We ran DFT (r2SCAN) on Sc₃HfNi₄ in I4/mmm, No. 139 and found that its resistivity × MFP, worst axis is 9.35 ×10⁻¹⁶ Ω m².

We ran DFT (r2SCAN) on MnIr₃ in Pmmn, No. 59 and found that its resistivity × MFP, worst axis is 33.9 ×10⁻¹⁶ Ω m².

When Hf₃ZnN in C2/m, No. 12 is calculated with DFT (r2SCAN), the resistivity × MFP, worst axis is 50.5 ×10⁻¹⁶ Ω m².

When TaNi3 in P21/m is calculated with DFT (r2SCAN), the resistivity × MFP, worst axis is 35.1 ×10⁻¹⁶ Ω m².

We ran DFT (r2SCAN) on YNi8In3 in R3m and found that its resistivity × MFP, worst axis is 16.6 ×10⁻¹⁶ Ω m².

We ran DFT (r2SCAN) on CeAl4 in I4/mmm and found that its resistivity × MFP, worst axis is 13.8 ×10⁻¹⁶ Ω m² and its current spin polarization is -23 %.

We ran DFT (r2SCAN) on Ta₄Nb₂W₅ in P-1, No. 2 and found that its resistivity × MFP, worst axis is 9.29 ×10⁻¹⁶ Ω m².

We ran DFT (r2SCAN) on Mg₂ZrIr₂ in Cmmm, No. 65 and found that its resistivity × MFP, worst axis is 34.8 ×10⁻¹⁶ Ω m².